Formula & Space group & Functional & Result \\
\hline
CsCN & R3m & BEEF-vdW & unit-cell volume (hexagonal axes, 9 atoms) 252.6 Å³ \\
trigonal BeCaPCl & #164 & r2SCAN+rVV10 & cell volume V 158.7 Å³; number of formula units Z 2 \\
monoclinic PtLi$_{2}$S$_{3}$ & #12 & r²SCAN & unit cell volume (24 atoms) 396.2 Å³ \\
hexagonal CoTh$_{2}$Si$_{3}$ & #191 & r²SCAN & unit cell volume (Z = 2) 237.1 Å³ \\
orthorhombic RhIr$_{2}$ & #71 & r²SCAN & cell volume V (Z = 2) 84.13 Å³ \\
rock-salt CaS & Fm-3m & HSE06+D3 & unit cell volume (8 atoms) 176.1 Å³; volume per atom 22.01 Å³ \\
monoclinic Ga$_{5}$InP$_{3}$As$_{3}$ & #8 & GGA-PBEsol & cell volume V (Z = 2) 532.6 Å³ \\
MnPt4Zn3 & Pmmm & r²SCAN & cell volume 114.8 Å³; number of formula units Z 1 \\
cubic Bi$_{2}$Mg$_{6}$AsN & #225 & r²SCAN & conventional cell volume 822.8 Å³; number of formula units Z 4; volume per atom 20.57 Å³ \\
monoclinic GaBAl$_{4}$N$_{6}$ & #8 & GGA-PBEsol & cell volume V (24 atoms) 235.9 Å³ \\
BAs & Fmm2 & rev-vdW-DF2 & cell volume 150.5 Å³; number of atoms in the cell 8 \\
rhombohedral BaSrSSe & #160 & r²SCAN & cell volume V (hexagonal axes) 383.8 Å³; number of formula units Z 3; volume per atom 31.98 Å³ \\
orthorhombic SiGe & #44 & AM05 & unit cell volume (20 atoms) 433.5 Å³ \\
monoclinic Ga$_{2}$YN$_{3}$ & #11 & r2SCAN+SOC & unit cell volume (Z = 2) 156.0 Å³ \\
orthorhombic RhRu$_{6}$V$_{5}$ & #71 & r²SCAN & unit-cell volume 323.3 Å³; number of atoms in the cell 24 \\
tetragonal Zr$_{3}$ZnN$_{4}$ & #139 & HSE06 & unit cell volume 184.9 Å³; number of formula units Z 2 \\